compound & space group & system & method & remark & result \\
\hline
HfPd9Cu2 & P4/mmm & - & r²SCAN & - & interband contribution to ε$_{2}$ at 3 eV 12; interband contribution to ε$_{2}$ at 5 eV 7.4 \\
ordered Mg$_{0.2}$Cd$_{0.8}$O & #82 & - & r²SCAN & - & electron–LO-phonon coupling constant α$_{e}$ 0.554; polaron binding energy for electrons 32 meV; conduction-band polaron mass 0.17 m0; Frohlich coupling strength for holes 2.00; hole polaron binding energy 118 meV \\
Sc (0001) bonded to ZrC (001) (rock salt type) & - & - & r2SCAN+rVV10 & - & W$_{sep}$ 2.78 J/m^2; work of adhesion (limited to the metal's work of cohesion) 2.78 J/m^2; equilibrium interfacial distance d$_{0}$ 1.87 Å \\
NiPd6Sb & P4/nmm & double counting: fixed, bands: r2scan, kelvin: 600 & r2SCAN+DMFT at 600 K with a fixed double counting, paramagnetic & - & DMFT spectral gap in the paramagnetic state 0.0 eV; largest PM-state long-lived site magnetic moment along one axis calculated with DMFT 0.63 μB; largest DMFT instantaneous local moment m$_{inst}$ along the spin quantisation axis 1.05 μB \\
Mg$_{11}$Y$_{3}$ & #71 & - & r²SCAN & - & interband contribution to ε$_{2}$ at 0.5 eV 123; interband contribution to ε$_{2}$ at 0.75 eV 52; interband contribution to ε$_{2}$ at 1 eV 25; interband contribution to ε$_{2}$ at 1.25 eV 18; interband contribution to ε$_{2}$ at 1.5 eV 16; interband contribution to ε$_{2}$ at 2 eV 18 \\
RhPd$_{5}$Se$_{12}$ & #12 & - & r2SCAN+rVV10 & - & mean atoms-in-molecules (AIM) charge on Pd 0.29 e; mean atoms-in-molecules (AIM) charge on Rh 0.33 e; mean atoms-in-molecules (AIM) charge on Se -0.15 e \\
CaGa2TeO6 & C2/c & - & r²SCAN & has imaginary modes; without LO-TO splitting & maximum zone-center phonon frequency (no LO-TO splitting) 781 cm^-1 \\
monoclinic HfO2 & P21/c & Al on Hf's site next to interstitial H & r²SCAN & - & E(+/0) - E$_{VBM}$ -0.17 eV; E(0/2−) - E$_{VBM}$ 3.61 eV \\
FeMoTa$_{2}$ & #123 & - & r²SCAN & - & average DOS within approximately ±0.4 eV of the Fermi level 0.687 states/eV per atom; spin polarisation near the Fermi level 11.13 %; max. atomic spin moment m$_{s}$ 1.818 μB; orbital moment of the most magnetic element 0.075 μB \\
Sc2Co5InB2 & P4/mbm & - & r²SCAN & - & incompressibility 170 GPa \\
Mo$_{2}$PrTlO$_{8}$ & #126 & - & r²SCAN & 4f levels left out & calculated hydrostatic deformation potential of the lowest direct gap (dE/d ln V) 6.35 eV; K 50.2 GPa \\
WTaS$_{4}$ & #59 & vanadium-on-Ta substitution, 1 of 4 replaced & SevenNet-l3i5 (machine-learned potential) & doubtful: it includes the strain energy of another functional's geometry & substitution energy 0.4 eV \\
NiHgCsCl$_{6}$ & #5 & - & r2SCAN+U+rVV10 & - & average electron effective mass 18.00 m0 \\
Cr$_{5}$W$_{4}$V & #123 & - & r²SCAN & - & bare plasma frequency ω$_{pl}$ 4.74 eV; rms band velocity at the Fermi level 5.87 ×10⁵ m/s; figure of merit ρ$_{0λ}$ 14.3 ×10⁻¹⁶ Ω m²; minimum plasma frequency 4.26 eV; largest intraband plasma frequency 4.96 eV; resistivity scaling figure of merit ρλ for the best axis 13.0 ×10⁻¹⁶ Ω m² \\
(0001) gamma-gadolinium trihydride surface & - & terminated by 3 H, with H beneath, from the bulk band edges & r²SCAN & - & surface ionization energy 4.7 eV \\
In2SSeTe & P21/m & - & rVV10 & - & cell volume per atom 28 Å^3/atom \\
Mo$_{5}$V$_{3}$ & #123 & - & HSE12s+SOC & - & calculated E$_{gap}$ 0.0 eV \\
K2TiW3O12 & #166 & - & r²SCAN & - & magnitude of e²qQ/h at the Ti site 3.89 MHz; maximum titanium nuclear quadrupole resonance (NQR) frequency 0.834 MHz; principal component of the electric field gradient at the tungsten site -27.6 ×10²¹ V/m²; (V$_{xx}$ − V$_{yy}$)/V$_{zz}$ at the W site 0.34 \\
SnBa$_{4}$Sb$_{4}$ & #137 & - & r2SCAN+rVV10 & may be too low, without LO-TO splitting & maximum phonon frequency 179 cm^-1 \\
(011) Mg$_{2}$MnP$_{2}$O$_{8}$ surface & #14 & O-terminated, with Mg, O, P and O beneath & r2SCAN+U & - & occupied surface-state energy relative to the VBM 0.38 eV; isotropic surface stress f (tensile positive) 0.4 N/m \\
hydrogen bromide phase III & - & at a pressure of 1 GPa & rVV10 & - & lowest optical phonon frequency at Γ (imaginary shown as negative) 55.17 cm^-1 \\
ordered Cd$_{0.5}$Hg$_{0.5}$S$_{0.25}$Se$_{0.75}$ & #156 & - & r²SCAN & - & cell volume per atom 28 Å^3/atom \\
InHfBaP$_{3}$ & #63 & - & r²SCAN & - & density ρ 5.86 g/cm³; ΔE vs. competing phases 121 meV per atom; cohesion energy 4.42 eV atom⁻¹ \\
Pd8PTe2 & C2/m & - & r²SCAN & - & interband contribution to ε$_{2}$ at 3 eV 12; interband contribution to ε$_{2}$ at 5 eV 6.2 \\